Calculated properties

The (11-20) surface of ScRh3Ga2 in P-3m1 (ending in ScRh3Ga2 over ScRh3Ga2) was studied in r²SCAN, where its scalar surface stress ½ Tr f (positive if tensile) equals 3.7 N/m. CaMg14VO16 in P4/mmm was studied in r²SCAN+U, where its magnetization M equals 0.00 Bohr magnetons per atom. S3Sb8Se9 in P-1 was studied in r²SCAN and r²SCAN+rVV10, where its optical dielectric constant equals 13.5, its phonon contribution to the static permittivity equals 51.0, its refr. index equals 3.68, its optical anisotropy Δn equals 0.978, its sub-gap reflectivity R equals 0.328 and its electronic part of the polarisability (αel) equals 105 Å³ per formula unit. Ca2MnSbO6 in P21/m was studied in r²SCAN+U, where its vibrational free energy at 50 K equals 64 meV per atom, its vibrational free energy at 100 K equals 63 meV per atom, its vibrational free energy at 200 K equals 55 meV per atom, its vibrational free energy at 298 K equals 39 meV per atom, its vibrational free energy at 600 K equals -46 meV per atom and its vibrational free energy at 1000 K equals -215 meV per atom. SrCuIn in C2/m was studied in r²SCAN, where its Cu 3d orbital occupancy per atom equals 9.8, its EF-referenced center of mass of the occupied Cu 3d partial DOS equals -3.13 eV, its In 5s orbital occupancy per atom equals 1.5, its EF-referenced center of mass of the occupied In 5s partial DOS equals -5.44 eV, its In 5p orbital occupancy per atom equals 2.8 and its EF-referenced center of mass of the occupied In 5p partial DOS equals -1.89 eV. Ga4In2PSb5 in P3m1 was studied in SevenNet-l3i5+D3(BJ) (machine-learned potential), where its isotropic shear modulus μ (Hill approximation) equals 17.26 GPa, its VRH Young's modulus equals 45.61 GPa, its elastic stiffness constant C11 equals 63.93 GPa, its elastic stiffness constant C12 equals 29.25 GPa, its elastic stiffness constant C13 equals 28.53 GPa and its elastic stiffness constant C33 equals 84.17 GPa. C6H4ClN3 in Fdd2 was studied in r²SCAN+rVV10, where its principal component of the electric field gradient at the chlorine site equals 56.8 ×10²¹ V/m², its ηQ(Cl) equals 0.01, its unsigned quadrupole coupling constant (QCC) of Cl equals 112 MHz and its highest NQR transition frequency for Cl equals 56.1 MHz. Within r²SCAN+rVV10, Au6Cs4S5 in P31m (absolute temperature 300 K) is found to have a lattice thermal conductivity κL in the a direction of 0.54 W/(m·K), a κL,b of 0.54 W/(m·K) and a κ_lat (c axis) of 0.40 W/(m·K). Within r²SCAN, Mn4AlSnGe in P4mm is found to have a mean atomic volume of 16.3 A^3/atom. C22H24N6O12Zn2 in P-1 was studied in r²SCAN+rVV10, where its elastic constant C45 equals -8.2 GPa, its elastic constant C46 equals 2.7 GPa and its elastic constant C56 equals -2.5 GPa. a (100)-oriented Fe2NiPd surface in I4/mmm (film 9.0 angstroms in thickness) was studied in LDA, where its average DOS within approximately ±0.2 eV of the Fermi level equals 0.886 states/eV per atom, its spin polarization near the Fermi level equals -61.87 % and its largest on-site spin moment equals 2.928 Bohr magnetons. Within r²SCAN+U, C2CaO6V in R-3 (absolute temperature 600 K) is found to have a frequency at which the normalised accumulated lattice thermal conductivity reaches 50% of 83 1/cm and a frequency at which the normalised accumulated lattice thermal conductivity reaches 90% of 213 1/cm. Within r²SCAN with spin–orbit coupling, Fe6PdPt5 in Immm is found to have a magnetocrystalline anisotropy energy per unit volume of 9.11 MJ/m³, a MAE of 1.6 meV per magnetic atom, a magnetocrystalline anisotropy field μ₀H_A of 15 T, a κ (magnetic hardness) of 2.26, an upper limit of the energy product of 447 kJ/m³ and a spin-only magnetisation of 1.50 T. Within r²SCAN+rVV10, amorphous Si62Ba38 oxide (remark: a learned potential made the glass) is found to have a volumetric mass density of 3.84 g/cm3. Within r²SCAN, Al9CaSr4 in R-3m is found to have a principal component of the electric field gradient at the calcium site of 0.25 ×10²¹ V/m², a ηQ(Ca) of 0.00, an unsigned quadrupole coupling constant (QCC) of Ca of 0.249 MHz and a highest NQR transition frequency for Ca of 0.053 MHz. F6FeSn in C2/m was studied in r²SCAN+U, where its energy separation to the next valence band of the same spin equals 1.81 eV.